DFT results

DFT-r2SCAN run on orthorhombic Sr₃Bi₂Mn₂O₉ (space group Imm2, orthorhombic) finished: mass density = 6.62 g cm⁻³, energy above the lowest-energy combination of other phases = 62 meV atom⁻¹, cohesive energy = 4.88 eV/atom, density of states at the Fermi level = 0.09 per eV per atom
DFT-r2SCAN run on La8Se7 (space group Fm-3m) finished: mass density = 6.13 g cm⁻³, energy above the lowest-energy combination of other phases = 31 meV atom⁻¹, cohesive energy = 5.35 eV/atom, density of states at the Fermi level = 0.73 per eV per atom
DFT-r2SCAN run on NaLiBe2F6 (space group Pbca) finished: mass density = 2.72 g cm⁻³, energy above the lowest-energy combination of other phases = -9 meV atom⁻¹, cohesive energy = 4.92 eV/atom
r2SCAN+U run on monoclinic Rb₂NiFeO₄ (space group C2, monoclinic) finished: mass density = 4.39 g cm⁻³, energy above the lowest-energy combination of other phases = 25 meV atom⁻¹